First-principles data

Crystal; Symmetry; System; Theory; Calculated bandgap [eV]
potassium lanthanum fluoride; P4/mmm; -; HSE06; 9.0
Mg3Ga2Al4; P-62m; -; r²SCAN; 0.0
MgBe4CdAs4; R-3m; -; HSE06; 0.2
KCdSb; P6_3/mmc; -; HSE06; 0.8
indium telluride chloride; C2/m; -; optB86b-vdW; 1.0
GeSSe; P3m1; [0001] axis strained uniaxially by -1%; LAK; 0.6
Bi8Te3; R-3m; -; rev-vdW-DF2; 0.0
Cs2As2P; Fmmm; -; r²SCAN+rVV10; 0.7